Formula	Space group	Functional	Remark	Result
Fe3Co3Si2	R3m	r2SCAN+DMFT at 600 K with a fixed double counting, paramagnetic, with an assumed rate for phonons	-	DMFT resistivity at 600 K 173 micro-ohm cm; S(600 K) from paramagnetic DMFT -37 μV K⁻¹
bilayer with WSeS on top of MoSe$_2$	-	r2SCAN+rVV10 with HSE06 band edges	this method failed a lab check: barrier for holes	valence band step from WSeS to MoSe$_2$ 0.264 eV